DFT results

formula, space group, method, cell volume V [Å³], number of formula units Z
NiCo₃Ti₂Si₃Ge, P1, r2SCAN meta-GGA, 128.6, 1